Calculated properties

Hf1 O1 Zr1 (space group P2<sub>1</sub>/c) by r2SCAN → intensity reflection coefficient at 450 nm 42 %, intensity reflection coefficient at 550 nm 44 %, intensity reflection coefficient at 633 nm 48 %, intensity reflection coefficient at 650 nm 48 %